Simulation summary

At the r2SCAN meta-GGA level, CdMnSi2O6 (C2/c) (remark: another spin order may be lower) shows a total magnetic moment of 5.0 μB/formula unit.

According to HSE06 hybrid DFT, RuRhCr2P4 (Pm) (remark: not the ground state; doubtful: the cell isn't fully relaxed) has a total magnetic moment of 4.73 μB/formula unit.

According to r2SCAN+U, BiO4W (C2/m) has a total magnetic moment of 0.00 μB/formula unit.

According to HSE06 hybrid DFT, FeOPdTe (P4/nmm) (remark: other calculations of this phase find no net moment) has a total magnetic moment of 4.35 μB/formula unit.

According to r2SCAN+rVV10, Ba2BiF2 (I4/mmm) has a total magnetic moment of 0.00 μB/formula unit.

According to SCAN, spinel Cr2Se4Zn has a total magnetic moment of 6.00 μB/formula unit.

At the r2SCAN meta-GGA level, MnRuGe (P-62m) shows a total magnetic moment of 4.2 μB/formula unit.

At the r2SCAN meta-GGA level, F6NaRb2Rh (Fm-3m) shows a total magnetic moment of 0.00 μB/formula unit.

At the rev-vdW-DF2 level, NdSeTe2 (Cmcm) (remark: 4f moments left out) shows a total magnetic moment of 0.00 μB/formula unit.

At the MS-PBEl level, NdNi4Si (Cmmm) (remark: other calculations of this phase find no net moment) shows a total magnetic moment of 3.04 μB/formula unit.

At the r2SCAN meta-GGA level, Ba3Ho4O9 (R-3c) (remark: 4f moments left out) shows a total magnetic moment of 0.00 μB/formula unit.

According to r2SCAN+D3(BJ), La2O6VZn (R-3) (remark: another spin order may be lower) has a total magnetic moment of 1.0 μB/formula unit.

According to r2SCAN meta-GGA, PuS6Y5 (C2/m) has a total magnetic moment of 0.00 μB/formula unit.

At the r2SCAN+U level, CoF6Mn (C2/c) shows a total magnetic moment of 0.00 μB/formula unit.

At the r2SCAN+rVV10 level, Cs2N6Zr5 (P-3) shows a total magnetic moment of 0.00 μB/formula unit.

According to r2SCAN meta-GGA, Al12Be2Na2Ni7O36Sc (P1) (remark: the magnetic order is undecided) has a total magnetic moment of 1.00 μB/formula unit.

According to r2SCAN+rVV10, Cs3Th2PuSe6 (C2/m) has a total magnetic moment of 6.46 μB/formula unit.

According to HSE06 hybrid DFT, As2CaO6 (P-31m) has a total magnetic moment of 0.00 μB/formula unit.

At the r2SCAN meta-GGA level, AlMn2V (Fm-3m) shows a total magnetic moment of 4.18 μB/formula unit.

According to r2SCAN+rVV10, AgF8Ta (Cmcm) has a total magnetic moment of 0.00 μB/formula unit.

According to r2SCAN meta-GGA, FNO2Zn4 (Cmcm) has a total magnetic moment of 0.00 μB/formula unit.

According to AM05, GaMnNiSn (F-43m) (remark: another spin order may be lower) has a total magnetic moment of 3.61 μB/formula unit.

According to r2SCANh, MoO5Zr (Pnma) has a total magnetic moment of 0.00 μB/formula unit.

According to r2SCAN meta-GGA, Zr2Cr4Si5 (Ibam) has a total magnetic moment of 0.00 μB/formula unit.